First-principles data

| formula | space group | method | result |
|---|---|---|---|
| Sc4N2Te3 | Pnma | DFT-r2SCAN | field gradient Vzz (N) -1.43 ×10²¹ V/m²; field gradient's asymmetry (N) 0.22; quadrupole coupling size (N) 0.705 MHz; highest NQR line (N) 0.568 MHz |
| Ni3Cr2O8 | C2221 | r²SCAN+U | volume 10.5 Å³/atom |